Calculated properties

r2SCAN+SOC predicts that InFeCu2Te4 in I-4, No. 82 has a MAE density of 0.46 MJ/m³ and an E_MCA of 0.64 meV per magnetic atom. r2SCAN+SOC predicts that Mn2RhS4 in Imma has a MAE density of 0.35 MJ/m³ and an E_MCA of 0.14 meV per magnetic atom.